| crystal | space group | theory | remark | result |
|---|---|---|---|---|
| Ba2PtRhSr6 | Fm-3m, no. 225 | DFT-r2SCAN | - | net moment per formula unit 1.6 μB |
| La3NTe | Pnma, no. 62 | DFT-PBEsol | the magnetic order is undecided | total spin moment 0.4 μB/formula unit |
| MnFeF4 | P21/c | r2SCAN+U | - | total magnetic moment 0.00 μB per formula unit |
| LaRuSi2V | I-4m2, no. 119 | DFT-PBEsol | another spin order may be lower | net moment per formula unit 0.62 μB |
| Pt2Si2Yb | P4/nmm, no. 129 | DFT-r2SCAN | - | total magnetic moment per formula unit 0.00 μB |
| TiCu2F8 | P-3m1 | DFT (LDA) | - | magnetic moment 0.34 μB per formula unit |
| chondrodite F2Mg5O8Si2 | - | DFT-r2SCAN | - | magnetic moment 0.00 μB/formula unit |
| CrMoN2 | R-3m, no. 166 | optB88-vdW | not the ground state | net moment per formula unit 2.8 μB |
| B2F2H10Sr3 | P-1, no. 2 | r2SCANh | - | magnetic moment 0.00 μB/formula unit |
| Fe7InN2 | P4/mmm, no. 123 | SCAN | another spin order may be lower | net magnetic moment 17.50 μB per formula unit |
| Co2F6Zn | Immm, no. 71 | r2SCAN+rVV10 | - | magnetic moment per formula unit 0.00 μB |
| I5Lu4Rh | C2/m, no. 12 | r2SCAN+rVV10 | - | magnetic moment 0.00 μB/formula unit |
| Be2MnP2 | P-3m1, no. 164 | r2SCAN+rVV10 | - | total magnetic moment per formula unit 0.00 μB |
| MnTl12 | Im-3, no. 204 | r2SCAN+rVV10 | another spin order may be lower | net moment 4.22 μB per formula unit |
| FeLi2O10V3 | Pm, no. 6 | DFT-r2SCAN | another spin order may be lower | total magnetic moment 4.99 μB/formula unit |
| Ruddlesden–Popper FFeO3Sr2 | - | r2SCAN+U+rVV10 | - | total spin moment 0.00 μB per formula unit |
| Co2O6SbTa | R3, no. 146 | r2SCAN+U+rVV10 | - | total spin moment per formula unit 0.00 μB |
| CoPt2Ni | P4/mmm | DFT-PBEsol | - | net moment 3.44 μB/formula unit |
| Cu4GeO12Si3 | Pmm2, no. 25 | r2SCAN+U+rVV10 | - | total magnetic moment per formula unit 0.00 μB |
| Cu2O4Zn | Fd-3m, no. 227 | DFT-HSE06 | - | net magnetic moment per formula unit 4.00 μB |
| Br2Cl2MnNa2 | Pmm2, no. 25 | r2SCANh | another spin order may be lower | total magnetic moment 5.00 μB per formula unit |
| Al3N7OP2Si | Pm, no. 6 | DFT-r2SCAN | - | magnetic moment 0.00 μB/formula unit |
| Cd2NiO6W | R-3, no. 148 | DFT-r2SCAN | - | total spin moment per formula unit 0.00 μB |
| GaSe3Y | Cmc2_1, no. 36 | rev-vdW-DF2 | - | magnetic moment per formula unit 0.00 μB |